Simulation summary

* Ru2PtGa3 (space group Cmmm, No. 65), (010) slab, 12.7 Å film: GGA-PBEsol work function 4.83 eV
* Y3Ni2In3 (space group P-62m, No. 189), (10-10) slab, terminated by In over Ni: r2SCAN meta-GGA work function 4.27 eV
* ordered La3GeTe1.5Se0.5 (space group C2/m, No. 12), (001) slab, terminated by La over Te, La and Ge: r²SCAN+rVV10 work function 2.93 eV
* Pt2GaSn (space group P21/m, No. 11), (011) slab, terminated by Sn over Pt: r2SCAN meta-GGA work function 4.66 eV
* LaRh3B2 (space group P6/mmm), (10-11) surface, ending in half a plane of Rh over B: r2SCAN meta-GGA work function 3.32 eV
* Ba2Ir3O8 (space group C2/m, No. 12), (110) slab, 11.1 Å film: DFT-LDA work function 3.49 eV
* NiCu (space group P63/mmc, No. 194), (10-10) slab, terminated by Ni over 2 Cu: r2SCAN meta-GGA work function 4.84 eV
* TiCl3 (space group C2/c, No. 15), 2D sheet, 2 layers: rVV10 work function 5.38 eV
* Hf2Ni (space group I4/mcm, No. 140), (101) slab, no spin: r2SCAN meta-GGA work function 3.69 eV
* ordered Sn0.5Ge0.5Sb2Te4, Bi_{Te} (site 1 of 4) in a sheet, 1 in 16: r2SCAN meta-GGA work function 4.91 eV
* PdAuAl2 (space group Fm-3m, No. 225), (331) slab: r2SCAN meta-GGA work function 4.62 eV
* VPd6Ga (space group P4/mmm, No. 123), (112) slab: r2SCAN meta-GGA work function 4.73 eV
* Ti2TaSi2 (space group P4/mbm, No. 127), (111) slab: r2SCAN meta-GGA work function 4.32 eV
* Hf3Si (space group I4/mmm, No. 139), (100) slab, 8.2 Å film: DFT-LDA work function 3.58 eV
* Pu2C3-type Th2C3, (110) slab: r2SCAN meta-GGA work function 3.13 eV
* Sr3OsO6 (space group P-1, No. 2), (001) slab, terminated by a half layer of O over Sr: r2SCAN meta-GGA work function 3.08 eV